Computed values

CdI2-type cobaltous iodide was studied in DFT-r2SCAN, where its unit cell volume equals 97.89 Å³ and its number of formula units Z equals 1.